| Crystal | Symmetry | Method | Result |
|---|---|---|---|
| Fe4SrCsAs4 | C2/m, No. 12 | DFT (PBEsol) | cell volume 387.9 Å³; number of formula units Z 2 |
| Mo3Se4S2 | Cmcm | DFT (r2SCAN) | cell volume 751.3 Å³; number of atoms in the cell 36 |